DFT results

## Cu3(AsO4)2 (space group #2), (001) surface plane, terminated by 2 O over Cu, from the bulk band edges
DFT (r2SCAN) results
surface electron affinity: 5.56 eV

## Rb2CdTiS4 (space group Pmmn)
r2SCAN+rVV10 shifted to the HSE06 gap results
onset of direct absorption at 1 per μm: 3.27 eV
calculated onset above band gap: 0.46 eV
onset of direct absorption at 10 per μm: 3.55 eV
direct absorption at 589 nm: 0.00 per μm
efficiency of an ideal solar cell 0.5 μm thick by direct absorption: 2.7 %

## Mn3Ta2S8 (space group Pbam)
DFT (r2SCAN) results
states at Fermi level with spin-orbit coupling: 0.21 per eV per atom
cohesive energy with spin-orbit coupling: 4.72 eV/atom

## rock-salt CaS (space group Fm-3m), N on S's site, in the growth that favours it most
r2SCAN with HSE06 band edges results
remark: further charges may be stable
formation energy with Fermi level at valence band top (charge +2): 0.45 eV
formation energy with Fermi level at valence band top (charge +1): 1.13 eV
formation energy with Fermi level at valence band top (charge 0): 1.64 eV
formation energy with Fermi level at valence band top (charge -1): 3.04 eV

## L12 LaSn3
DFT (r2SCAN) results
states at Fermi level with spin-orbit coupling: 0.71 per eV per atom

## β-NaGaO2, Na vacancy
hybrid DFT (HSE06) results
transition level above valence band (0/-1): 0.98 eV
transition level below conduction band (0/-1): 3.67 eV

## Co2Sn3 (space group #194)
DFT (r2SCAN) results
volume: 18.8 Å³ per atom

## KYP2O7 (space group #14)
DFT (r2SCAN) results
electron effective mass: 0.57 electron masses

## Pd7ZnP2Te2 (space group I4/mmm)
DFT (r2SCAN) results
remark: metallic, and in good metals electrons carry most of the heat
bulk over shear modulus: 2.95
longitudinal sound speed: 4.51 km/s
transverse sound speed: 2.18 km/s
mean sound speed: 2.45 km/s
Debye temperature: 278 K
minimum lattice thermal conductivity: 0.72 W/(m K)

## monoclinic ZrO2 (space group P21/c), F on O's site next to Mg on Zr's site
hybrid DFT (HSE06) results
remark: the host may rearrange around F_O–Mg_Zr(+1); shallow levels aren't counted
highest stable charge: 1 e

## Mg4IrGa (space group #140)
DFT (r2SCAN) results
interband ε2 (3 eV): 10
interband ε2 (5 eV): 4.3

## Sr(N3)2 (space group #70)
DFT (r2SCAN) results
volume: 14.9 Å³ per atom

## Mg4P6N12S (space group I-43m), Si on N's site
hybrid DFT (HSE06) results
transition level above valence band (+3/+2): 0.68 eV
transition level below conduction band (+3/+2): 5.67 eV
transition level above valence band (+2/+1): 1.12 eV
transition level below conduction band (+2/+1): 5.23 eV
transition level above valence band (+1/0): 3.33 eV
transition level below conduction band (+1/0): 3.02 eV

## ZrTeO5 (space group C2/c)
DFT (r2SCAN) results
electron effective mass: 0.53 electron masses

## C7H9BrCuN (space group #15), (111) surface plane, terminated by H (out of CH2) over a half layer of H, HBr (out of H2Br), a half layer of C2H2, H (out of H2Br), a half layer of H, CH, 2 H, CH (out of CH2), C, 2 C, CuC, 3 H, C, N and CuCH2Br
r2SCAN+rVV10 results
tensile surface stress averaged over directions: 0.1 N/m

## cubic antiperovskite Mg3PN
DFT (r2SCAN) results
electron density of states mass: 0.71 m_e
effective density of conduction states at 300 K: 1.5e+19 per cm³
distance to the next conduction band: 0.00 eV
hole mass: 0.69 m_e
hole density of states mass: 1.4 m_e
effective density of valence states at 300 K: 4.1e+19 per cm³

## NiAs-type BaO (space group P63/mmc), -1% biaxial strain in the (10-10) plane
rigid-ion Morse (force field) results
lowest optical phonon at the zone centre (negative if imaginary): 86.78 cm⁻¹

## C6H2ClN3O6 (space group P21/c)
r2SCAN+rVV10 results
mean Bader basin volume (C): 9.3 Å³
mean Bader basin volume (H): 4.5 Å³
mean Bader basin volume (O): 16.1 Å³
mean Bader basin volume (N): 6.8 Å³
mean Bader basin volume (Cl): 27.3 Å³

## GaP–In0.25Al0.3125Ga0.4375As0.0625P0.9375 heterointerface on GaP(001)
HSE06 + SOC results
electron barrier from the first layer into the second: -0.256 eV
hole barrier from the first layer into the second: -0.0276 eV
calculated first layer's gap: 2.22 eV
calculated second layer's gap: 1.93 eV

## MgRu6P4 (space group P-6m2)
DFT (r2SCAN) results
remark: metallic, and in good metals electrons carry most of the heat
electronic thermal conductivity by Wiedemann Franz at 300 K: 17 W/(m K)
bulk over shear modulus: 2.47
longitudinal sound speed: 6.72 km/s
transverse sound speed: 3.45 km/s
mean sound speed: 3.86 km/s
Debye temperature: 482 K
minimum lattice thermal conductivity: 1.3 W/(m K)

## YSc4Cu5 (space group P4/mmm)
DFT (r2SCAN) results
formation energy: -0.25 eV per atom

## AgAlGe2O6 (space group C2/c)
DFT (r2SCAN) results
strongest infrared line: 844 cm-1
strongest infrared line's intensity: 1118 km/mol
total infrared intensity: 6132 km/mol
highest polar longitudinal frequency: 1035 cm-1

## U(PO4)Cl (space group Cmcm)
r2SCAN+U results
energy above hull: 0.0 meV/atom
density: 5.62 g/cm³

## Co2AuTe4 (space group #227)
DFT (r2SCAN) results
reflectance (450 nm): 42 %
reflectance (550 nm): 44 %
reflectance (633 nm): 48 %
reflectance (650 nm): 50 %

## HfNiRhIr (space group #47)
DFT (r2SCAN) results
interband ε2 (3 eV): 26
interband ε2 (5 eV): 10

## Ta2Pd (space group P4/nmm), (100) surface, 8.2 Å film
hybrid DFT (HSE06) results
work function: 3.90 eV

## Ca3Ti2Si3O12 (space group Ia-3d)
r2SCAN+U results
calculated least direct gap: 1.99 eV

## C13H20O6S (space group P-1)
r2SCAN + SOC results
valence spin splitting: 0.00 meV
valence spin splitting coefficient α: 0.00 eV Å
conduction spin splitting: 0.00 meV
conduction spin splitting coefficient α: 0.00 eV Å

## FrSb2S4 (space group #2)
r2SCAN+rVV10 results
electron density of states mass: 1.0 m_e
effective density of conduction states at 300 K: 2.5e+19 per cm³
distance to the next conduction band: 0.37 eV
hole mass: 1.4 m_e
hole density of states mass: 1.7 m_e
effective density of valence states at 300 K: 5.4e+19 per cm³

## fct CoPt, substitutional In impurity at the Pt site, 6.25% In doping
DFT (r2SCAN) results
lattice constant a: 2.687 Å
lattice constant c: 3.740 Å
mean distance from the doped site to its 12 nearest neighbours: 2.734 Å
change in volume per atom: 1.094 %

## ScNbB4 (space group #71)
DFT (r2SCAN) results
field gradient Vzz (Sc): 1.89 ×10²¹ V/m²
field gradient's asymmetry (Sc): 0.15
quadrupole coupling size (Sc): 10.0 MHz
highest NQR line (Sc): 2.15 MHz
field gradient Vzz (Nb): 4.34 ×10²¹ V/m²
field gradient's asymmetry (Nb): 0.38

## RbLiH2Cl4 (space group #97)
hybrid DFT (HSE06) results
calculated band gap: 6.02 eV